{"compound": "CuGa0.75Fe0.25S2", "space_group": "No. 122", "system": "statistically disordered mixed crystal", "method": "r²SCAN", "mean separation between nearest-neighbor gallium and sulfur atoms [angstrom]": 2.29, "mean separation between nearest-neighbor iron and sulfur atoms [angstrom]": 2.28}
{"compound": "SrAg0.75Cu0.25As", "space_group": "No. 194", "system": "statistically disordered mixed crystal", "method": "r²SCAN", "mean separation between nearest-neighbor silver and arsenic atoms [angstrom]": 2.62, "mean separation between nearest-neighbor copper and arsenic atoms [angstrom]": 2.47}
{"compound": "ZnTaSbO6", "space_group": "No. 136", "system": "statistically disordered mixed crystal", "method": "r²SCAN", "mean separation between nearest-neighbor tantalum and oxygen atoms [angstrom]": 1.99, "mean separation between nearest-neighbor antimony and oxygen atoms [angstrom]": 1.99}
{"compound": "Ta1.875Ru0.125O5", "space_group": "No. 15", "system": "statistically disordered mixed crystal", "method": "r²SCAN", "mean separation between nearest-neighbor tantalum and oxygen atoms [angstrom]": 2.00, "mean separation between nearest-neighbor ruthenium and oxygen atoms [angstrom]": 1.96}
{"compound": "Sb2S1.125Se1.875", "space_group": "No. 62", "system": "statistically disordered mixed crystal", "method": "r²SCAN+rVV10", "mean separation between nearest-neighbor antimony and sulfur atoms [angstrom]": 2.58, "mean separation between nearest-neighbor antimony and selenium atoms [angstrom]": 2.70}
{"compound": "V1.75Fe0.25O3", "space_group": "No. 15", "system": "statistically disordered mixed crystal", "method": "r²SCAN+U", "mean separation between nearest-neighbor vanadium and oxygen atoms [angstrom]": 2.03, "mean separation between nearest-neighbor iron and oxygen atoms [angstrom]": 2.05}
{"compound": "Gd0.875Y0.125VO3", "space_group": "No. 62", "system": "statistically disordered mixed crystal", "method": "r²SCAN+U", "mean separation between nearest-neighbor gadolinium and oxygen atoms [angstrom]": 2.45, "mean separation between nearest-neighbor yttrium and oxygen atoms [angstrom]": 2.43}
{"compound": "Al0.492Pt0.508", "space_group": "No. 225", "system": "statistically disordered mixed crystal", "method": "r²SCAN", "average NN distance d(Al–Al) [angstrom]": 2.88, "mean separation between nearest-neighbor aluminum and platinum atoms [angstrom]": 2.69, "average NN distance d(Pt–Pt) [angstrom]": 2.91}